We ran r2SCAN+rVV10 on monoclinic Cs3TlCe2Te6 [C2/m, monoclinic] and found that its mh at 13° to [100] is 1.8 m_e, its b-axis hole effective mass is 2.6 m_e and its m* of holes at 13° from the normal to (001) is 13 m_e.
We ran r2SCAN+rVV10 on tetragonal Ag6TaVSe8 [P-4m2, tetragonal] and found that its mh (∥ ab) is 0.76 m_e and its c-axis hole effective mass is 0.68 m_e.
When orthorhombic CaFeInO4 [Cmcm, orthorhombic] is calculated with r2SCAN+U, the hole eff. mass (a direction) is 0.83 m_e and the b-axis hole effective mass is 3.6 m_e.
When tetragonal RbBr2F11 [I4/mcm, tetragonal] is calculated with r2SCAN, the mh (∥ ab) is 26 m_e and the c-axis hole effective mass is 24 m_e.
When rhombohedral CaSn(H2PO2)6 [R-3, rhombohedral] is calculated with r2SCAN+rVV10, the mh (∥ ab) is 4.6 m_e and the c-axis hole effective mass is 4.4 m_e.
When monoclinic Rb3SmY2S6 [C2/m, monoclinic] is calculated with r2SCAN+rVV10, the b-axis hole effective mass is 0.68 m_e, the hole eff. mass (a direction) is 0.68 m_e and the out-of-plane hole effective mass (⊥ ab) is 4.4 m_e.
We ran r2SCAN on orthorhombic Na3Fe2S4 [Pnma, orthorhombic] and found that its b-axis hole effective mass is 3.9 m_e, its hole eff. mass (a direction) is 18 m_e and its c-axis hole effective mass is 36 m_e.
We ran r2SCAN on KNaSmNbO5 [P4/nmm] and found that its mh (∥ ab) is 1.1 m_e.
When monoclinic PNH3F5 [P21/c, monoclinic] is calculated with r2SCAN+rVV10, the mh at 15° to [100] is 45 m_e.
We ran r2SCAN on monoclinic Rb2K2PdO4 [C2/m, monoclinic] and found that its hole eff. mass (a direction) is 9.1 m_e and its b-axis hole effective mass is 17 m_e.
We ran r2SCAN+rVV10 on triclinic C14H9F3N4O [P-1, triclinic] and found that its hole effective mass mh* at 18° to the [11−1] axis is 0.91 m_e and its hole effective mass mh* at 3° to the [1−1−1] axis is 3.3 m_e.
When orthorhombic MnInF5 [Immm, orthorhombic] is calculated with r2SCAN+U, the c-axis hole effective mass is 2.1 m_e, the b-axis hole effective mass is 6.4 m_e and the hole eff. mass (a direction) is 16 m_e.
When triclinic CsGdCl4 [P-1, triclinic] is calculated with r2SCAN+rVV10, the hole effective mass mh* at 3° to the [110] axis is 2.6 m_e, the hole effective mass mh* at 10° to the [1−10] axis is 5.8 m_e and the m* of holes at 11° from the normal to (001) is 26 m_e.
When monoclinic CoSbO2Br [P21/m, monoclinic] is calculated with r2SCAN+U+rVV10, the hole effective mass mh* at 8° to the [101] axis is 0.63 m_e, the b-axis hole effective mass is 1.0 m_e and the hole effective mass mh* at 20° to the [10−1] axis is 5.0 m_e.
When monoclinic Rb3SiTe3 [C2/m, monoclinic] is calculated with r2SCAN+rVV10, the hole effective mass mh* at 2° to the [10−1] axis is 0.67 m_e, the b-axis hole effective mass is 1.1 m_e and the hole effective mass mh* at 7° to the [101] axis is 2.4 m_e.
We ran r2SCAN on Ba2PN3 [Cmce] and found that its hole eff. mass (a direction) is 0.68 m_e, its b-axis hole effective mass is 3.6 m_e and its c-axis hole effective mass is 16 m_e.
We ran r2SCAN+rVV10 on Sr2SnSe4 [Ama2] and found that its b-axis hole effective mass is 1.1 m_e, its hole eff. mass (a direction) is 1.7 m_e and its c-axis hole effective mass is 2.4 m_e.
We ran r2SCAN on trigonal BaPtIrO6 [P312, trigonal] and found that its mh (∥ ab) is 4.5 m_e.
When orthorhombic Ca5As4 [Cmce, orthorhombic] is calculated with r2SCAN+rVV10, the c-axis hole effective mass is 0.40 m_e, the b-axis hole effective mass is 0.61 m_e and the hole eff. mass (a direction) is 2.8 m_e.
We ran r2SCAN+rVV10 on CsAgZrS3 [P21/m] and found that its b-axis hole effective mass is 0.49 m_e and its effective mass of holes in the [101] direction is 1.3 m_e.
We ran r2SCAN+rVV10 on triclinic C20H12Cl2N2Pd [P-1, triclinic] and found that its hole effective mass mh* at 11° to the [10−1] axis is 7.8 m_e, its hole effective mass mh* at 27° to the [101] axis is 16 m_e and its hole effective mass at 2° from the normal to the ac plane is 41 m_e.
We ran r2SCAN+rVV10 on orthorhombic KAg2TaSe4 [Ama2, orthorhombic] and found that its hole eff. mass (a direction) is 0.71 m_e, its b-axis hole effective mass is 2.6 m_e and its c-axis hole effective mass is 2.8 m_e.
We ran r2SCAN+rVV10 on CuBe2GaTe4 [I-42m] and found that its mh (∥ ab) is 0.38 m_e and its c-axis hole effective mass is 0.47 m_e.
We ran r2SCAN+rVV10 on monoclinic Rb2TmYSe4 [P2/m, monoclinic] and found that its b-axis hole effective mass is 0.51 m_e, its hole eff. mass (a direction) is 0.51 m_e and its out-of-plane hole effective mass (⊥ ab) is 3.5 m_e.
When Ba2In(OH)7 [C2/c] is calculated with r2SCAN, the hole effective mass mh* at 3° to the [101] axis is 4.6 m_e, the b-axis hole effective mass is 14 m_e and the hole effective mass mh* at 4° to the [10−1] axis is 36 m_e.
When orthorhombic SrSnOTe [Pnma, orthorhombic] is calculated with r2SCAN+rVV10, the b-axis hole effective mass is 0.28 m_e, the hole eff. mass (a direction) is 1.3 m_e and the c-axis hole effective mass is 1.4 m_e.
We ran r2SCAN+rVV10 on tetragonal In2SeS2 [I41md, tetragonal] and found that its mh (∥ ab) is 3.5 m_e and its c-axis hole effective mass is 4.5 m_e.
When K3Ta2AsSe11 [Cc] is calculated with r2SCAN+rVV10, the effective mass of holes in the [10−1] direction is 4.2 m_e, the b-axis hole effective mass is 14 m_e and the hole effective mass mh* at 22° to the [101] axis is 14 m_e.
When monoclinic MgGa2TeO6 [C2/c, monoclinic] is calculated with r2SCAN, the hole effective mass mh* at 24° to the [101] axis is 2.8 m_e, the b-axis hole effective mass is 5.1 m_e and the hole effective mass mh* at 11° to the [10−1] axis is 6.7 m_e.
When monoclinic Li4MnW3O12 [P2, monoclinic] is calculated with r2SCAN+U, the hole effective mass mh* at 4° to the [101] axis is 3.5 m_e, the b-axis hole effective mass is 11 m_e and the hole effective mass mh* at 5° to the [10−1] axis is 49 m_e.
We ran r2SCAN on Ca5As3H [P63/mcm] and found that its mh (∥ ab) is 0.33 m_e and its c-axis hole effective mass is 0.16 m_e.
When tetragonal Ag5ZnF8 [I-4, tetragonal] is calculated with r2SCAN, the mh (∥ ab) is 2.8 m_e and the c-axis hole effective mass is 14 m_e.